DFT results

When CoAl2Cu (P-6m2) is calculated with GGA-PBE, the conventional cell volume is 52.19 Å³ and the number of formula units Z is 1.
We ran r²SCAN on Ba2RuOsO6 (R-3m, no. 166) and found that its cell volume V (hexagonal axes) is 820.8 Å³, its number of atoms in the cell is 60 and its volume per atom is 13.68 Å³.
We ran GGA-PBEsol on LiAu2H6 (P321) and found that its unit cell volume (9 atoms) is 82.08 Å³ and its volume per atom is 9.120 Å³.
When KGaTe2 (I-42d, no. 122) is calculated with r²SCAN+D3(BJ), the cell volume is 560.0 Å³ and the number of atoms in the cell is 16.
We ran r²SCAN on Al3GaSb4 (P-43m) and found that its unit cell volume is 235.2 Å³ and its number of atoms in the cell is 8.
We ran HSE on LiCu3Mn5O12 (I212121, no. 24) and found that its volume of the conventional unit cell (84 atoms) is 835.8 Å³.
When GaAs (P63/mmc) is calculated with HSE, the conventional cell volume (Z = 2) is 76.06 Å³.
When Rb3YCl6 (R-3, no. 148) is calculated with r²SCAN, the unit-cell volume (hexagonal axes) is 1064 Å³, the number of formula units Z is 3 and the volume per atom is 35.48 Å³.
When TiZrO4 (Cmmm, no. 65) is calculated with SevenNet-0 (machine-learned potential), the unit-cell volume (12 atoms) is 144.2 Å³ and the volume per atom is 12.02 Å³.
When NaB3As (P-3m1, no. 164) is calculated with r²SCAN, the unit cell volume (Z = 2) is 141.4 Å³.
When In2AlGaP2As2 (Fmm2, no. 42) is calculated with GGA-PBEsol, the unit cell volume is 766.9 Å³ and the number of atoms in the cell is 32.
When HfZrSiP (R3m) is calculated with PET-OMat-S (machine-learned potential), the unit cell volume (hexagonal axes) is 228.6 Å³, the number of atoms in the cell is 12 and the volume per atom is 19.05 Å³.
We ran GGA-PBEsol on Zr3RhCo2Ga3 (P-62m, no. 189) and found that its unit-cell volume (Z = 1) is 140.1 Å³.
We ran rev-vdW-DF2 on MnNiSe2 (P-4m2, no. 115) and found that its unit cell volume (Z = 1) is 73.36 Å³.
When MnPd2Al (I4/mmm, no. 139) is calculated with GGA-PBEsol (remark: not the ground state), the unit-cell volume (Z = 2) is 113.2 Å³ and the volume per atom is 14.15 Å³.
When TiSi4C5 (R3m) is calculated with GFN1-xTB (tight binding), the unit-cell volume (hexagonal axes, Z = 3) is 339.2 Å³.